DFT results

r2SCAN gives ScBeB4 in Pbam a reflectance (450 nm) of 40 %, a reflectance (550 nm) of 42 %, a reflectance (633 nm) of 48 % and a reflectance (650 nm) of 50 %.
HSE06+BSE predicts that KAgC2N2 in R-3m has a binding energy of the lowest direct exciton of 1.888 eV, an energy of the lowest bright exciton of 3.147 eV and a refractive index at 589 nm with excitons of 1.737. Experiment gives KAgC2N2 (P-31c) a refractive index of 1.63 (at 589 nm, along c, 298 K).
HSE06 predicts that Cs2K2BeBi2 in R3m has a calculated band gap of 1.08 eV.
r2SCAN predicts that TiV6W5 in Immm has a states at the Fermi level per eV per atom of its element (Ti 3d) of 1.33, a states at the Fermi level per eV per atom of its element (V 3d) of 0.97 and a states at the Fermi level per eV per atom of its element (W 5d) of 0.50.
r2SCAN predicts that YCo2AsN in Cmcm has a quadrupole coupling size (N) of 0.389 MHz and a highest NQR line (N) of 0.343 MHz.
optB86b-vdW gives rock-salt europium(II) selenide in Fm-3m an elastic constant C33 of 134 GPa, an elastic constant C44 of 22.5 GPa and an elastic constant C66 of 22.5 GPa. As measured, EuSe (Fm-3m) has a C44 of 22.8 GPa (NaCl type, single crystal).
r²SCAN+rVV10 gives Rb3LaU2S6 in C2/m an electrons per atom (filled shells, Rb 4p) of 6.0, a band centre from the valence band top (filled shells, Rb 4p) of -12.44 eV, an electrons per atom (filled shells, La 5d) of 1.7, an electrons per atom (filled shells, La 4f) of 0.2, a band centre from the valence band top (filled shells, La 4f) of -3.11 eV and an electrons per atom (filled shells, U 6d) of 2.0.
r²SCAN+rVV10 predicts that PuHBrCl in R3m has an energy above hull of 0.0 meV/atom, a cohesive energy of 3.93 eV/atom, a density of 6.75 g/cm³ and a formation energy with spin-orbit coupling of -1.700 eV/atom.